DFT results

formula & symmetry & functional & result \\
\hline
AACH (NH$_4$Al(CO$_3$)(OH)$_2$) & Pnma & r²SCAN+rVV10 & C 2p electron count per atom (filled states) 1.4; centroid of the occupied C 2p PDOS (E$_{VBM}$ = 0) -5.61 eV; O 2p electron count per atom (filled states) 4.9; centroid of the occupied O 2p PDOS (E$_{VBM}$ = 0) -2.98 eV \\
Zr$_3$FeCo$_8$ & R3m & r2SCAN meta-GGA & Zr 4d electron count per atom (filled states) 3.3; normalized first moment of the occupied Zr 4d projected density of states about E$_F$ -2.71 eV; Fe 3d electron count per atom (filled states) 6.6; normalized first moment of the occupied Fe 3d projected density of states about E$_F$ -3.29 eV; Co 3d electron count per atom (filled states) 7.8; normalized first moment of the occupied Co 3d projected density of states about E$_F$ -2.62 eV \\